At the HSE06+D3 level, PbTiO3 (lead titanate) in R-3 shows a computed minimum vertical gap between the valence and conduction bands of 3.54 eV, a theoretical density of 6.83 g/cm³ and a ΔE vs. competing phases of 43 meV/atom. Experiment gives PbTiO3 (macedonite, tetragonal perovskite, P4mm) a density of 7.82 g/cm³. At the r2SCAN+rVV10 level, Rb2CuAuBr2Cl4 in I4/mmm shows a principal EFG component Vzz at the Rb site of 1.27 ×10²¹ V/m², an EFG asymmetry parameter η at the Rb site of 0.00, a Rb NQCC (absolute value) of 4.11 MHz, a highest NQR transition frequency for Rb of 2.06 MHz, a principal EFG component Vzz at the Cu site of -3.98 ×10²¹ V/m² and an EFG asymmetry parameter η at the Cu site of 0.00. According to r²SCAN, Ti5CN4 in R-3m has a bulk modulus B of 290 GPa. According to r²SCAN, Y3Ni2B2N3 in I4/mmm has a stiffness coefficient c11 of 314 GPa, a stiffness coefficient c12 of 144 GPa, a stiffness coefficient c13 of 97.8 GPa, a stiffness coefficient c33 of 390 GPa, a stiffness coefficient c44 of 111 GPa and a stiffness coefficient c66 of 151 GPa. According to HSE, Ta3Nb5N8 in P-6m2 (remark: doubtful: it includes the strain energy of another functional's geometry) has an E_form of -1.24 eV per atom. According to r2SCAN and r2SCAN+rVV10, SnHPO4 (tin(II) hydrogen phosphate) in P2_1/c has a frequency of the highest polar LO mode of 2967 cm⁻¹. At the r²SCAN level, PdAuF5 in P-1 shows a magnetization M of 0.00 Bohr magnetons per atom. According to DFT-LDA, Ge_In (site 2 of 3) in MgLa2Zn3In4 in C222 (1 in every 12 substituted) has a N(E) within ~0.4 eV of EF of 0.336 states/eV per atom.